Simulation summary

## CuVS<sub>2</sub> (space group No. 164)
PBE results
remark: not the ground state
conventional cell volume: 60.77 Å³
number of atoms in the cell: 4
volume per atom: 15.19 Å³

## Sr4C3 (space group P4/mmm)
r2SCAN results
volume of the conventional unit cell: 223.8 Å³
number of formula units Z: 1

## Cs<sub>2</sub>LiAlF<sub>6</sub> (space group No. 164)
r²SCAN+D3(BJ) results
cell volume V (Z = 1): 161.9 Å³
volume per atom: 16.19 Å³

## VSb<sub>3</sub>(PO<sub>4</sub>)<sub>4</sub> (space group No. 6)
r²SCAN+U results
conventional cell volume: 321.8 Å³
number of formula units Z: 1

## CoNi<sub>3</sub>Al<sub>4</sub> (space group No. 166)
PBEsol results
cell volume V (hexagonal axes): 279.1 Å³
number of formula units Z: 3

## ordered In<sub>0.5</sub>Ga<sub>0.5</sub>P (space group No. 156)
LDA results
unit cell volume (4 atoms): 89.02 Å³

## Ba<sub>2</sub>NCl (space group No. 166)
r2SCAN results
unit cell volume (hexagonal axes): 333.5 Å³
number of formula units Z: 3
volume per atom: 27.79 Å³

## Ta5VC3N3 (space group Imm2)
PBEsol results
unit cell volume: 272.6 Å³
number of atoms in the cell: 24

## Nb<sub>6</sub>InSb (space group No. 200)
r2SCAN results
unit cell volume: 148.6 Å³
number of formula units Z: 1
volume per atom: 18.57 Å³

## CsAgF<sub>2</sub> (space group No. 140)
r2SCAN results
cell volume V: 348.2 Å³
number of formula units Z: 4

## PbO<sub>2</sub> (space group No. 141)
HSE06 results
cell volume V: 188.5 Å³
number of atoms in the cell: 12

## HfNb<sub>2</sub>WN<sub>2</sub> (space group No. 99)
PET-OMat-S (machine-learned potential) results
unit cell volume: 81.56 Å³
number of formula units Z: 1